Calculated properties

monoclinic Ga2TeSeS [Cc, #9]
functional: r2SCAN
remark: signs depend on the cell's orientation
SHG coefficient d33: -35.6 pm/V
SHG coefficient d32: 16.2 pm/V
SHG coefficient d31: 13.8 pm/V
SHG coefficient d11: -11.1 pm/V
SHG coefficient d12: -4.90 pm/V
SHG coefficient d13: -3.87 pm/V